[r²SCAN] orthorhombic Ta14WSn in Cmmm, #65: cell volume (32 atoms) = 577.3 Å³
[rev-vdW-DF2] monoclinic Mo2Re2SSe7 in Cm, #8: cell volume (24 atoms) = 483.1 Å³
[MS-PBEl] monoclinic PbSn4CdSe6 in P2/m, #10: cell volume (Z = 1) = 325.7 Å³
[GGA-PBEsol] cubic Ba4Ni3H12 in Im-3m, #229: cell volume (Z = 2) = 450.3 Å³
[MACE-MPA-0+D3(BJ) (machine-learned potential)] monoclinic InAlTe2S in Cm, #8: cell volume (20 atoms) = 566.0 Å³
[r²SCAN] monoclinic Fe2Co3Ir2 in C2/m, #12: cell volume = 172.6 Å³, number of atoms in the cell = 14
[r²SCAN] orthorhombic La6Mg5Al in Cmmm, #65: cell volume = 738.0 Å³, number of formula units Z = 2, volume per atom = 30.75 Å³
[HSEsol] AlGa2PAs2 in I-4m2: cell volume (Z = 2) = 258.7 Å³
[HSE06] monoclinic Na2YBiTe4 in P2/m, #10: cell volume = 258.6 Å³, number of formula units Z = 1
[MACE-MPA-0 (machine-learned potential)] rhombohedral Mg2GeZn2O5 in R3m, #160: cell volume (hexagonal axes) = 391.8 Å³, number of atoms in the cell = 30, volume per atom = 13.06 Å³
[r²SCAN] Cu3TaSe2S2 in Cmm2: cell volume = 347.2 Å³, number of atoms in the cell = 16, volume per atom = 21.70 Å³
[r²SCAN+U] Ba2HoCu2CoO7 in Pmc21: cell volume (26 atoms) = 359.8 Å³, volume per atom = 13.84 Å³
[HSE06] rhombohedral B2Al3NP4 in R3m, #160: cell volume (hexagonal axes, 30 atoms) = 438.0 Å³
[r²SCAN+rVV10] orthorhombic SrAl2Se4 in Cccm, #66: cell volume (28 atoms) = 742.6 Å³
[r²SCAN] tetragonal Ru2CoPt4Cu in P4/mmm, #123: cell volume (Z = 1) = 113.1 Å³
[r²SCAN] monoclinic Tb2Zn3Ge5 in Pm, #6: cell volume (Z = 1) = 204.4 Å³, volume per atom = 20.44 Å³
[r²SCAN] orthorhombic BaZn2O3 in Pna21, #33: cell volume = 354.5 Å³, number of atoms in the cell = 24
[revPBE] orthorhombic SnSi2Ge3 in C2221, #20: cell volume (24 atoms) = 596.7 Å³, volume per atom = 24.86 Å³
[PBEsol+D3(BJ)+U] orthorhombic Zn2Cd2SSeTe2 in Fmm2, #42: cell volume = 829.4 Å³, number of formula units Z = 4
[HSE06] trigonal Sc2WO6 in P321, #150: cell volume (27 atoms) = 314.8 Å³
[GGA-PBE] orthorhombic Ti2WOs3Si3 in Ima2, #46: cell volume (36 atoms) = 517.3 Å³
[r²SCAN] CdSnAs2 in Cm: cell volume = 229.5 Å³, number of formula units Z = 2
[LDA] orthorhombic HgZn2Se3 in Immm, #71: cell volume = 237.6 Å³, number of atoms in the cell = 12, volume per atom = 19.80 Å³
[r²SCAN] rhombohedral Pb2MgTeO6 in R3, #146: cell volume (hexagonal axes) = 384.9 Å³, number of formula units Z = 3